Compound, Symmetry, Case, Theory, Result
Ca2Ir3Mn, No. 166, -, DFT-r2SCAN, calculated band-gap energy 0.00 eV
ordered CdS0.2Se0.8(1 0 0) slab, No. 82, 14.3 Å film, DFT-r2SCAN, VBM depth below vacuum 5.83 eV
Cd2GeSe4, I-42m, +0.8% biaxial strain in the (001) plane, DFT-HSE06, calculated band-gap energy 2.29 eV
Ga4N3As, Cm, -, DFT-r2SCAN, formation energy -0.28 eV per atom
Tb3Ir2Ge3, Cmcm, -, DFT-r2SCAN, R(450 nm) 44 %; R(550 nm) 40 %; R(633 nm) 46 %; R(650 nm) 47 %
In5La9Ru4, No. 139, -, DFT-r2SCAN, "bare conduction-electron plasma energy E_p 2.28 eV; minimum principal-axis bare plasma energy ħω_p,min 2.08 eV; energy of the lowest-lying plasmon 12.69 eV; solar absorptivity of the opaque material 47 %; luminous transmittance of a 10 nm thick film 21 %; bandwidth of hyperbolic dispersion 0.00 eV"
BaSnF4, Amm2, -, DFT-r2SCAN, EFG tensor eigenvalue V_zz for Ba 2.66 ×10²¹ V/m²; (V_xx − V_yy)/V_zz at the Ba site 0.88; size of the Ba NMR quadrupolar coupling C_Q 15.2 MHz; highest ν_NQR(Ba) 8.51 MHz; EFG tensor eigenvalue V_zz for Sn -9.38 ×10²¹ V/m²; (V_xx − V_yy)/V_zz at the Sn site 0.12
Pd2Pt3Sb2, No. 12, -, DFT-r2SCAN, formation energy -0.26 eV per atom